Task: estimate the DFT-r2SCAN result for Zr$_2$Zn$_2$Al (Cmmm, No. 65).
Answer: energy above hull 20 meV/atom, cohesive energy 4.01 eV/atom, states at Fermi level 0.43 per eV per atom, unenhanced Sommerfeld coefficient 5.00 mJ/(mol K²) and density 6.34 g/cm³

Task: estimate the DFT-r2SCAN result for Y$_2$Rh$_5$InGa$_2$ (P4/mbm, No. 127).
Answer: energy above hull 0.0 meV/atom, cohesive energy 5.19 eV/atom, states at Fermi level 0.43 per eV per atom, unenhanced Sommerfeld coefficient 10.2 mJ/(mol K²) and density 9.22 g/cm³

Task: estimate the DFT-r2SCAN result for ScMg3 (P63/mmc).
Answer: energy above hull 0.0 meV/atom, cohesive energy 2.32 eV/atom, states at Fermi level 0.95 per eV per atom, unenhanced Sommerfeld coefficient 9.00 mJ/(mol K²) and density 2.15 g/cm³

Task: estimate the r²SCAN+rVV10 result for La$_2$SiAs (Cmcm, No. 63).
Answer: energy above hull 37 meV/atom, cohesive energy 5.38 eV/atom, states at Fermi level 0.45 per eV per atom, unenhanced Sommerfeld coefficient 4.28 mJ/(mol K²) and density 5.63 g/cm³

Q: What does DFT-r2SCAN give for Hf$_2$TaIn (P4/mmm, No. 123)?
A: The energy above hull is 24 meV/atom, the cohesive energy is 5.91 eV/atom, the states at Fermi level is 0.79 per eV per atom, the unenhanced Sommerfeld coefficient is 7.44 mJ/(mol K²), the density is 13.01 g/cm³ and the formation energy with spin-orbit coupling is -0.145 eV/atom.

Task: estimate the DFT-r2SCAN result for CaMn$_3$Ge$_2$ (P6$_3$/mmc, No. 194).
Answer: energy above hull 62 meV/atom, cohesive energy 3.62 eV/atom, states at Fermi level 0.46 per eV per atom, unenhanced Sommerfeld coefficient 6.48 mJ/(mol K²) and density 5.21 g/cm³

Task: estimate the DFT-r2SCAN result for Sc$_2$CuGa (Fm$\bar{3}$m, No. 225).
Answer: energy above hull 2 meV/atom, cohesive energy 4.19 eV/atom, states at Fermi level 0.53 per eV per atom, unenhanced Sommerfeld coefficient 5.00 mJ/(mol K²) and density 5.18 g/cm³

Task: estimate the DFT-r2SCAN result for Rh$_4$PtGa$_5$ (P4/mmm, No. 123).
Answer: energy above hull 50 meV/atom, cohesive energy 4.84 eV/atom, states at Fermi level 0.34 per eV per atom, unenhanced Sommerfeld coefficient 8.1 mJ/(mol K²), density 11.48 g/cm³ and formation energy with spin-orbit coupling -0.664 eV/atom

Task: estimate the DFT-r2SCAN result for Y2IrPt3Si4 (P-4m2).
Answer: energy above hull 10 meV/atom, cohesive energy 6.28 eV/atom, states at Fermi level 0.37 per eV per atom, unenhanced Sommerfeld coefficient 8.8 mJ/(mol K²), density 10.52 g/cm³ and formation energy with spin-orbit coupling -1.164 eV/atom

Q: What does DFT-r2SCAN give for Hf3Zr2NbN6 (C2/m)?
A: The energy above hull is 60 meV/atom, the cohesive energy is 7.27 eV/atom, the states at Fermi level is 0.28 per eV per atom, the unenhanced Sommerfeld coefficient is 7.9 mJ/(mol K²), the density is 10.64 g/cm³ and the formation energy with spin-orbit coupling is -1.794 eV/atom.

Task: estimate the DFT-r2SCAN result for NbNi4Pd (F-43m).
Answer: energy above hull 0.0 meV/atom, cohesive energy 5.14 eV/atom, states at Fermi level 0.51 per eV per atom, unenhanced Sommerfeld coefficient 7.26 mJ/(mol K²) and density 9.90 g/cm³

Q: What does r²SCAN+rVV10 give for Ba2PdCu (R3m)?
A: The energy above hull is 14 meV/atom, the cohesive energy is 3.55 eV/atom, the states at Fermi level is 0.96 per eV per atom, the unenhanced Sommerfeld coefficient is 9.08 mJ/(mol K²) and the density is 5.11 g/cm³.

Task: estimate the DFT-r2SCAN result for DyIr2Si2 (I4/mmm) (remark: 4f levels left out).
Answer: energy above hull 0.0 meV/atom, states at Fermi level 0.36 per eV per atom, unenhanced Sommerfeld coefficient 4.25 mJ/(mol K²), density 12.28 g/cm³ and formation energy with spin-orbit coupling -1.167 eV/atom

Task: estimate the DFT-r2SCAN result for SrLaPt$_2$As$_2$ (P$\bar{3}$m1, No. 164).
Answer: energy above hull 0.0 meV/atom, cohesive energy 5.13 eV/atom, states at Fermi level 0.20 per eV per atom, unenhanced Sommerfeld coefficient 2.88 mJ/(mol K²), density 9.17 g/cm³ and formation energy with spin-orbit coupling -1.310 eV/atom

Task: estimate the DFT-r2SCAN result for Hf$_4$AuGaC$_2$ (P$\bar{6}$m2, No. 187).
Answer: energy above hull 51 meV/atom, cohesive energy 6.68 eV/atom, states at Fermi level 0.57 per eV per atom, unenhanced Sommerfeld coefficient 10.80 mJ/(mol K²), density 12.81 g/cm³ and formation energy with spin-orbit coupling -0.819 eV/atom

Task: estimate the DFT-r2SCAN result for PdPt$_4$Zn$_2$ (R$\bar{3}$m, No. 166).
Answer: energy above hull 62 meV/atom, cohesive energy 4.60 eV/atom, states at Fermi level 0.58 per eV per atom, unenhanced Sommerfeld coefficient 9.52 mJ/(mol K²), density 16.41 g/cm³ and formation energy with spin-orbit coupling -0.326 eV/atom

Task: estimate the DFT-r2SCAN result for Mg$_2$CoNi$_2$Zn$_5$ (P4/mbm, No. 127).
Answer: energy above hull 85 meV/atom, cohesive energy 2.61 eV/atom, states at Fermi level 0.31 per eV per atom, unenhanced Sommerfeld coefficient 7.4 mJ/(mol K²) and density 6.53 g/cm³

Task: estimate the r²SCAN+rVV10 result for Ba$_2$Ag$_2$Br (R$\bar{3}$m, No. 166).
Answer: energy above hull 12 meV/atom, cohesive energy 3.38 eV/atom, states at Fermi level 0.70 per eV per atom, unenhanced Sommerfeld coefficient 8.30 mJ/(mol K²) and density 5.62 g/cm³

Q: What does DFT-r2SCAN give for NiPdPtAl (I$\bar{4}$m2, No. 119)?
A: The energy above hull is 66 meV/atom, the cohesive energy is 5.11 eV/atom, the states at Fermi level is 0.54 per eV per atom, the unenhanced Sommerfeld coefficient is 5.12 mJ/(mol K²), the density is 11.91 g/cm³ and the formation energy with spin-orbit coupling is -0.596 eV/atom.

Q: What does r²SCAN+U give for Ag3Mn4ZrO12 (Im-3)?
A: The energy above hull is 118 meV/atom, the states at Fermi level is 0.18 per eV per atom, the unenhanced Sommerfeld coefficient is 8.6 mJ/(mol K²) and the density is 6.65 g/cm³.

Q: What does DFT-r2SCAN give for VPd6Pt2 (Fmmm)?
A: The energy above hull is 2 meV/atom, the cohesive energy is 4.73 eV/atom, the states at Fermi level is 0.98 per eV per atom, the unenhanced Sommerfeld coefficient is 20.70 mJ/(mol K²), the density is 13.55 g/cm³ and the formation energy with spin-orbit coupling is -0.215 eV/atom.

Q: What does r²SCAN+rVV10 give for Gd2AlSiI2 (P3m1)?
A: The energy above hull is 0.0 meV/atom, the cohesive energy is 4.48 eV/atom, the states at Fermi level is 0.24 per eV per atom, the unenhanced Sommerfeld coefficient is 3.36 mJ/(mol K²), the density is 6.00 g/cm³ and the formation energy with spin-orbit coupling is -1.126 eV/atom.

Task: estimate the DFT-r2SCAN result for GdNi4RhH7 (F-43m).
Answer: energy above hull 0.0 meV/atom, cohesive energy 3.72 eV/atom, states at Fermi level 0.26 per eV per atom, unenhanced Sommerfeld coefficient 8.1 mJ/(mol K²) and density 8.14 g/cm³

Task: estimate the r²SCAN+rVV10 result for La6ZnSb15 (Imm2).
Answer: energy above hull 0.0 meV/atom, cohesive energy 4.01 eV/atom, states at Fermi level 0.27 per eV per atom, unenhanced Sommerfeld coefficient 13.9 mJ/(mol K²), density 6.88 g/cm³ and formation energy with spin-orbit coupling -0.875 eV/atom